Simulation summary

* CsFePuCl₆ (space group C2): r2SCAN+U Bader partial charge averaged over Cs sites 0.91 e, Bader partial charge averaged over Fe sites 1.38 e, Bader partial charge averaged over Pu sites 2.07 e, Bader partial charge averaged over Cl sites -0.73 e
* AcRh₂Si (space group Cmcm): r2SCAN EFG tensor eigenvalue Vzz for Ac 8.25 ×10²¹ V/m², quadrupole asymmetry parameter for actinium 0.21, EFG tensor eigenvalue Vzz for Si -1.80 ×10²¹ V/m², quadrupole asymmetry parameter for silicon 0.00
* CaFeSbO5 (space group C2/c): r2SCAN+U (remark: elastically unstable) elastic constant C46 56.7 GPa
* LaBe3As3 (space group Pnma): r2SCAN Bader partial charge averaged over La sites 1.68 e, Bader partial charge averaged over Be sites 1.56 e, Bader partial charge averaged over As sites -2.12 e
* NiAlON (space group P4/nmm): r2SCAN reflectivity at 450 nm 31 %, reflectivity at 550 nm 37 %, reflectivity at 633 nm 32 %, reflectivity at 650 nm 30 %
* (001)-oriented Zn₅TeSe₄ surface (space group I-4m2), outermost layer a half layer of Zn, subsurface Se, Zn, Se, Zn, Se, Zn and Se, from the bulk band edges: HSE06 surface electron affinity (EA) 3.58 eV
* CsKPtF₆ (space group P-31c): r2SCAN shifted to the HSE06 gap E_onset (direct absorption, α = 1/μm) 5.17 eV, theoretical absorption onset relative to the band gap 0.03 eV, E_onset (direct absorption, α = 10/μm) 7.67 eV, optical absorption coefficient for vertical transitions at a wavelength of 589 nm 0.00 per μm, maximum theoretical PV efficiency for a 0.5-micrometer-thick absorber (direct absorption only) 0.0 %
* Ti₃Pd₄Sn₂ (space group P-3m1): r2SCAN net spin magnetisation including spin-orbit coupling 2.19 μB per formula unit